Simulation summary

We ran r2SCAN on tetragonal H2 Tl2 Yb3 (space group I4/mmm, #139) and found that its volume of the conventional unit cell (Z = 2) is 286.6 Å³.

When orthorhombic P2 S3 (space group Pmn2$_{1}$, #31) is calculated with rVV10, the conventional cell volume (10 atoms) is 249.6 Å³ and the volume per atom is 24.96 Å³.

We ran CHGNet 0.3.0 (machine-learned potential) on tetragonal In1 Si1 (space group I$\bar{4}$m2, #119) and found that its cell volume V (4 atoms) is 86.06 Å³.

When ErCo2B2C (space group I4/mmm) is calculated with r2SCAN, the unit cell volume is 126.6 Å³ and the number of formula units Z is 2.

When hexagonal Ni3 Ta4 (space group P6/mmm, #191) is calculated with OFR2, the volume of the conventional unit cell (Z = 1) is 100.8 Å³.

We ran HSE06 on tetragonal Ba1 O12 Sr3 Ti4 (space group I4mm, #107) and found that its unit cell volume is 484.0 Å³ and its number of atoms in the cell is 40.

When rhombohedral Al1 Bi1 O3 (space group R32, #155) is calculated with MACE-MPA-0 (machine-learned potential), the unit-cell volume (hexagonal axes) is 374.7 Å³, the number of formula units Z is 6 and the volume per atom is 12.49 Å³.

When orthorhombic Al1 Si2 Zr2 (space group Immm, #71) is calculated with PBEsol, the volume of the unit cell is 168.8 Å³ and the number of formula units Z is 2.